Computed values

| crystal | space group | case | theory | phononic part of the thermal conductivity [W m⁻¹ K⁻¹] | isotopically pure lattice thermal conductivity [W m⁻¹ K⁻¹] | phonon thermal conductivity for a grain size of 100 nm [W m⁻¹ K⁻¹] | phononic thermal diffusivity [mm²/s] | isochoric heat capacity per unit volume [MJ/(m³ K)] | anharmonic phonon line width in % of frequency (heat-capacity-weighted average) |
|---|---|---|---|---|---|---|---|---|---|
| ScAsS3 | Pnma | at 300 K | r²SCAN+rVV10 | 3.8 | 3.9 | 2.9 | 2.3 | 1.68 | 1.8 |
| delafossite CuCoO2 | R-3m | at 600 K | r²SCAN+U | 48 | 49 | 27 | 13 | 3.82 | 4.0 |